Calculated properties

Crystal, Symmetry, Functional, Minimum direct band gap (QSGW) [eV]
Ba3Cd2As2S2, R-3m, QSGW, 1.81